Simulation summary

TiTaMnRh (P4mm, no. 99); r²SCAN; unit cell volume 57.56 Å³; number of formula units Z 1
CdMgO2 (R-3m); r²SCAN; unit cell volume (hexagonal axes) 134.1 Å³; number of formula units Z 3
In2Al3P2Sb3 (R3m); r²SCAN; unit cell volume (hexagonal axes) 835.3 Å³; number of atoms in the cell 30
ZrNb$_2$C (Cmmm, no. 65); SG4; unit cell volume 127.2 Å³; number of atoms in the cell 8